Calculated properties

Na8OBr3Cl3 [#166] was studied in r2SCAN+rVV10, where its ⟨q_Bader⟩(Na) equals 0.87 e, its ⟨q_Bader⟩(O) equals -1.62 e, its ⟨q_Bader⟩(Br) equals -0.87 e and its ⟨q_Bader⟩(Cl) equals -0.89 e.